Simulation summary

Ti6O in P-31m by r2SCAN meta-GGA -> dν/dP of the highest-wavenumber mode 5.6 cm-1/GPa, mode Grüneisen parameter γ(ω_max) 1.59, lowest Grüneisen parameter among modes from 50 cm-1 upward 0.6, K0 142 GPa
LuSbBr₆ in #5 by HSE06+D3 -> lowest zone-center optical phonon frequency (negative if imaginary) 36.05 1/cm
Th8HfS17 in C2/m by r2SCAN meta-GGA -> DOS(EF) (with SOC) 0.25 per eV per atom
In₄P₆N₁₂S in #8, hole carriers by HSE06 + spin-orbit coupling -> maximum S²σ/τ at 300 K 9.5 ×10¹⁰ W/(m K² s), maximum S²σ/τ at 600 K 14 ×10¹⁰ W/(m K² s), maximum S²σ/τ at 900 K 13 ×10¹⁰ W/(m K² s)
CrV₅ in #65 by r2SCAN meta-GGA -> mean ε2 over 800–2500 nm (interband only, no Drude term) 30
Ru₂Ge in #62 by r²SCAN, from the Fermi surface -> average plasma frequency ωp 3.43 eV
TiGeO₄ in #119, +2.4% biaxial strain parallel to (001), zero out-of-plane strain by r2SCAN meta-GGA (remark: doubtful) -> effective mass of electrons 1.16 m_0
Cu₄AuZr in #191 by GGA-PBEsol -> electronic DOS in a window of about ±0.2 eV centered on the Fermi energy 0.515 states/eV per atom, Voigt–Reuss–Hill shear modulus 51.32 GPa, VRH-averaged elastic modulus E 138.5 GPa, second-order elastic constant C11 241.5 GPa, second-order elastic constant C12 122.7 GPa, second-order elastic constant C13 117.0 GPa
Pd₅CrSe in #123 by r2SCAN meta-GGA -> PDOS(EF) of chromium 3d orbitals per eV per atom of Cr 1.84, PDOS(EF) of palladium 4d orbitals per eV per atom of Pd 0.53, PDOS(EF) of selenium 4p orbitals per eV per atom of Se 0.57
Ga₂Ag₄Y in #65 by r2SCAN meta-GGA -> elastic shear modulus 22.3 GPa, Young's modulus 61.8 GPa, negative ratio of transverse to axial strain 0.39, mass density 8.27 g/cm3, bulk modulus under hydrostatic loading 91.8 GPa, elastic anisotropy index Aᵁ 3.4
BiAlCd₂O₆ in #146 by r2SCAN meta-GGA -> formation enthalpy -1.67 eV per atom
Bi₂Sr₆SbN in #14 by r²SCAN shifted to the HSE06 gap + spin-orbit coupling -> refractive index in the long-wavelength limit 3.09, optical dielectric constant 9.52, index of refraction at 589 nm 3.74, birefringence in the long-wavelength limit 0.115, 589 nm birefringence 0.296, energy at which direct absorption first reaches 1 per micrometre 0.76 eV